Computed values

[LDA+U] CaMnSe₂O₈ in C2/m (remark: another spin order may be lower): total spin moment per formula unit = 5.00 μB
[PBE+U] Rb₃Mn₈O₁₇ in Cm (remark: another spin order may be lower): total spin moment per formula unit = 25.00 μB
[r²SCAN+rVV10] IrTa₂O₇ in C2/c: total spin moment per formula unit = 0.00 μB
[r²SCAN+rVV10] Sr₄As₂O in I4/mmm: total spin moment per formula unit = 0.00 μB
[HSE06] Hf₃TiO₂N₄ in Ibca: total spin moment per formula unit = 0.00 μB
[rev-vdW-DF2] Te₂I in C2/m: total spin moment per formula unit = 0.00 μB
[r²SCAN+U] LiCaCu₂Cl₆ in P1̄: total spin moment per formula unit = 1.0 μB
[LDA] CoRu₂Ni in P3m1 (remark: another spin order may be lower): total spin moment per formula unit = 1.59 μB
[PBE+U] Pb₂CoWO₆ in C2/m: total spin moment per formula unit = 0.00 μB
[r2SCAN] MgB₄ in Pnma: total spin moment per formula unit = 0.00 μB
[r²SCAN+rVV10] BaGe(BO₃)₂ in R3̄c: total spin moment per formula unit = 0.00 μB
[r²SCAN+rVV10] Ti₂O₃(OH)₂·2H₂O in C2/m: total spin moment per formula unit = 0.00 μB
[r2SCAN] NbPd2Pt in Pmn21: total spin moment per formula unit = 0.00 μB
[rVV10] CuMoO4 in C2/c: total spin moment per formula unit = 0.96 μB
[r2SCAN] In₂GaAlP₄ in P4̄2c: total spin moment per formula unit = 0.00 μB
[PBEsol] MnPt₇Ge₂ in I4/mmm (remark: other calculations of this phase find no net moment): total spin moment per formula unit = 4.25 μB
[SCAN] AuMn in Pm3̄m (remark: not the ground state): total spin moment per formula unit = 4.26 μB
[r²SCAN+U] La₃FeO₆ in Cmc2₁: total spin moment per formula unit = 5.0 μB
[r²SCAN+rVV10] Ca₂Sc₂Sn₂O in I4/mmm: total spin moment per formula unit = 0.00 μB
[r2SCAN] Pd4Co5Ni in P-6m2 (remark: another spin order may be lower): total spin moment per formula unit = 11.50 μB
[r2SCAN] FeAl2Ge in Pmma: total spin moment per formula unit = 0.00 μB
[r2SCAN] Ho₂ZnSb₄ in P4̄m2 (remark: 4f moments left out): total spin moment per formula unit = 0.00 μB
[PBE+U] CoNi2F6 in P42/mnm: total spin moment per formula unit = 0.00 μB
[optPBE-vdW] Pd₃Co₇ in C2/m (remark: another spin order may be lower): total spin moment per formula unit = 12.96 μB
[r2SCAN] pyrochlore Lu₂Ru₂O₇ (remark: the magnetic order is undecided): total spin moment per formula unit = 0.00 μB
[r²SCAN+rVV10] BaCdPF in P4/nmm: total spin moment per formula unit = 0.00 μB
[PBE] MnCoSi₂ in Pmn2₁: total spin moment per formula unit = 0.00 μB
[r²SCAN+U] Cs₃Sr₂NpO₆ in C2/m: total spin moment per formula unit = 2.00 μB
[r2SCAN] Cr₄C₃N in Pmm2: total spin moment per formula unit = 0.00 μB
[r2SCAN] RuCo3Rh in R3m (remark: another spin order may be lower): total spin moment per formula unit = 5.81 μB
[r2SCAN] KAlS₂ in Pna2₁: total spin moment per formula unit = 0.00 μB
[r2SCAN] B19 AuCd in Pmma: total spin moment per formula unit = 0.00 μB